| Compound | Symmetry | Theory | Remark | Result |
|---|---|---|---|---|
| PtNi7 | P-6m2 | HSE06 | another spin order may be lower | total magnetic moment 5.83 μB per formula unit |
| Cr$_{6}$Re$_{5}$C$_{7}$ | P$\bar{6}$m2 | r²SCAN | - | net moment 0.00 μB/formula unit |
| RbSrAu2Sb2 | P-3m1 | r2SCAN+rVV10 | - | magnetic moment 0.00 μB per formula unit |
| CaMo$_{6}$O$_{12}$ | I4/m | HSE06 | - | magnetic moment 0.00 μB/formula unit |
| CaCu$_{4}$Sn | F$\bar{4}$3m | r²SCAN | - | magnetic moment per formula unit 0.00 μB |
| K2CeF6 | P-3m1 | r²SCAN | - | magnetic moment per formula unit 0.00 μB |
| CaC$_{2}$ (calcium carbide) | R$\bar{3}$m | r2SCAN+rVV10 | - | total magnetic moment 0.00 μB/formula unit |
| K$_{2}$CuTaS$_{4}$ | Fddd | r2SCAN+rVV10 | - | net magnetic moment 0.00 μB per formula unit |
| KAgF$_{3}$ (potassium trifluoroargentate(II)) | Pnma | HSE06 | - | net moment 0.00 μB/formula unit |
| Rb$_{2}$CrI$_{4}$ | P2$_{1}$/c | r2SCAN+rVV10 | - | magnetic moment 0.00 μB/formula unit |
| Na$_{6}$Hg$_{3}$F$_{14}$ | P3 | r²SCAN | - | magnetic moment per formula unit 2.00 μB |
| ScTi$_{2}$CrO$_{6}$ | R3 | HSE06 | doubtful; another spin order may be lower | total magnetic moment per formula unit 1.0 μB |
| CoZn$_{5}$O$_{6}$ | Cm | r²SCAN | not the ground state | total spin moment 3.01 μB/formula unit |
| Ti2Rh5Cu2Al5 | P4mm | r²SCAN | another spin order may be lower | total magnetic moment 0.52 μB per formula unit |
| PuAmO$_{3}$ | Pnma | r2SCAN+U | - | net moment 11.0 μB/formula unit |
| YFe2GaC | Cmcm | r²SCAN | - | net magnetic moment per formula unit 0.00 μB |
| β1-NiZn | P4/mmm | r²SCAN | - | magnetic moment per formula unit 0.00 μB |
| Al2VO4 | P4122 | HSE06 | - | total spin moment 0.00 μB/formula unit |
| Sr$_{3}$SnSeS$_{3}$ | Pmn2$_{1}$ | HSE06 | - | magnetic moment 0.00 μB/formula unit |
| BaPtS3 | P63/mmc | r2SCAN+rVV10 | - | net magnetic moment 0.00 μB/formula unit |
| Li2SiO3 | C2/m | r²SCAN | - | net moment per formula unit 0.00 μB |
| W$_{3}$FeS$_{4}$ | P$\bar{1}$ | HSE06 | another spin order may be lower | total magnetic moment 4.0 μB/formula unit |
| Sr$_{2}$Ag$_{5}$ScS$_{6}$ | C2/m | r²SCAN | - | net magnetic moment 0.00 μB per formula unit |
| Ca$_{6}$BiSbN$_{2}$ | Fm$\bar{3}$m | r2SCAN+rVV10 | - | net moment 0.00 μB/formula unit |